{"formula": "La5AgBi3", "sg": "P63/mcm", "xc": "r2SCAN+rVV10", "E_above_hull [meV per atom]": 16, "cohesive energy (E_coh) [eV per atom]": 4.48, "density of states at the Fermi level [per eV per atom]": 0.92, "Sommerfeld constant without mass enhancement [mJ/(mol K²)]": 19.53, "ρ_calc [g/cm^3]": 8.37, "ΔEf with SOC [eV per atom]": -0.913}
{"formula": "Pd5Pt6Al", "sg": "Immm", "xc": "r2SCAN", "E_above_hull [meV per atom]": 8, "cohesive energy (E_coh) [eV per atom]": 5.11, "density of states at the Fermi level [per eV per atom]": 1.22, "Sommerfeld constant without mass enhancement [mJ/(mol K²)]": 34.6, "ρ_calc [g/cm^3]": 16.04, "ΔEf with SOC [eV per atom]": -0.259}
{"formula": "Mg8Pd2Au", "sg": "C2/m", "xc": "r2SCAN", "E_above_hull [meV per atom]": 28, "cohesive energy (E_coh) [eV per atom]": 2.73, "density of states at the Fermi level [per eV per atom]": 0.35, "Sommerfeld constant without mass enhancement [mJ/(mol K²)]": 9.0, "ρ_calc [g/cm^3]": 4.80, "ΔEf with SOC [eV per atom]": -0.431}
{"formula": "LaMg2Au4Al", "sg": "R-3m", "xc": "r2SCAN", "E_above_hull [meV per atom]": 90, "cohesive energy (E_coh) [eV per atom]": 3.73, "density of states at the Fermi level [per eV per atom]": 0.39, "Sommerfeld constant without mass enhancement [mJ/(mol K²)]": 7.36, "ρ_calc [g/cm^3]": 10.31, "ΔEf with SOC [eV per atom]": -0.669}